First-principles data

| formula | space group | case | theory | result | lab value |
|---|---|---|---|---|---|
| BaInIO6 | P312 | temp. 600 K | r2SCAN | lattice thermal conductivity (a) 2.3 W/(m K); lattice thermal conductivity (b) 2.3 W/(m K); lattice thermal conductivity (c) 1.6 W/(m K) | - |
| zirconium oxide | Pnma | temp. 300 K | r2SCAN | lattice thermal conductivity (a) 12 W/(m K); lattice thermal conductivity (b) 18 W/(m K); lattice thermal conductivity (c) 16 W/(m K) | ZrO2 (phase not stated): thermal conductivity 2 W/(m K) (ceramic, stabilised), thermal conductivity 1.95 W/(m K) (ceramic, 298 K) |
| alpha-Li2MnSnS4 | - | temp. 300 K | r2SCAN | lattice thermal conductivity 5.8 W/(m K); isotopically pure lattice thermal conductivity 6.0 W/(m K); lattice thermal conductivity in 100 nm grains 3.0 W/(m K); lattice thermal diffusivity 3.5 mm²/s; isochoric heat capacity 1.66 MJ/(m³ K); heat capacity weighted anharmonic linewidth percent of frequency 1.2 | - |
| Mn3OF5 | C2/m | temp. 300 K | r2SCAN+U | lattice thermal conductivity 4.9 W/(m K); isotopically pure lattice thermal conductivity 4.9 W/(m K); lattice thermal conductivity in 100 nm grains 4.0 W/(m K); lattice thermal diffusivity 1.7 mm²/s; isochoric heat capacity 2.84 MJ/(m³ K); heat capacity weighted anharmonic linewidth percent of frequency 2.9 | - |